Q: What does PBEsol+DMFT give for HfZrV2Se8 (P2/m) (at 3 GPa)?
A: The electronic heat capacity coefficient γ is 47.23 mJ/(mol K²).

Q: What does r2SCAN give for Sc8MnZn2 (C2/m)?
A: The energy above hull is 61 meV/atom, the cohesive energy is 3.61 eV/atom, the states at Fermi level is 0.64 per eV per atom, the unenhanced Sommerfeld coefficient is 16.6 mJ/(mol K²) and the density is 3.84 g/cm³.

Q: What does r2SCAN give for Nb8Fe (Fmmm)?
A: The energy above hull is 55 meV/atom, the cohesive energy is 6.19 eV/atom, the states at Fermi level is 1.07 per eV per atom, the unenhanced Sommerfeld coefficient is 22.68 mJ/(mol K²) and the density is 8.53 g/cm³.

Q: What does PBEsol+DMFT give for the (111) surface of Y2FeGa6 (Fm-3m) (19.8 Å film)?
A: The electronic heat capacity coefficient γ is 28.782 mJ/(mol K²).